Calculated properties

B1 NaF / HSE06@PBE / computed bandgap 8.54 eV; vs experimental value: band gap 11.6 eV (NaCl structure)
ordered Cd3As1.5P0.5 (#166) / DFT-PBEsol / computed bandgap 0.00 eV
MnCr2Se4 (Fd-3m) / DFT-HSE06 / computed bandgap 1.13 eV
Rb2PdCl5 (#139) / HSEsol / computed bandgap 0.80 eV
wurtzite BP, pressure: 8 GPa / WC / computed bandgap 0.66 eV; vs experimental value: BP (F-43m) at ambient pressure: band gap 2.1 eV
Y2O2Se (#164) / DFT-HSE06 / computed bandgap 3.20 eV
wurtzite Si0.5Ge0.5 (#186) / DFT-PBE / computed bandgap 0.49 eV; vs experimental value: Si0.5Ge0.5 (alloy, amorphous): optical gap 1.45 eV (film, hydrogenated a-Si,Ge:H, about 50 at.% Ge, glow discharge, Tauc plot)
Mg3ScB8 (#191) / DFT (LDA) / computed bandgap 0.00 eV
Be2P2O7 (#31) / DD-r²SCANH / computed bandgap 11.16 eV
ordered Sc0.5Al0.5N (#156), ε_biax = +2.4% in the (0001) plane / DFT-PBEsol / computed bandgap 2.78 eV
Ce3ThN4Te2 (#99) / DFT-HSE06 / computed bandgap 1.48 eV
ScN (#186), using the GaN cell parameters / DFT-PBE / computed bandgap 2.79 eV; vs experimental value: unstrained ScN (Fm-3m): band gap 0.9 eV